DFT results

crystal  symmetry  method  remark  result
Ba5 Ho8 O21 Zn4  No. 87  HSE06  4f levels left out  calculated least direct gap 4.96 eV
Ce4 O4 S3  No. 55  HSE06  -  calculated least direct gap 1.13 eV
Np1 O6 Rb2 Tl3  No. 12  HSE06  -  calculated least direct gap 2.27 eV; calculated band gap with spin-orbit coupling 2.04 eV; calculated least direct gap with spin-orbit coupling 2.04 eV
N1 Sb1 Sc2 Se3  No. 164  HSE06  -  calculated least direct gap 1.27 eV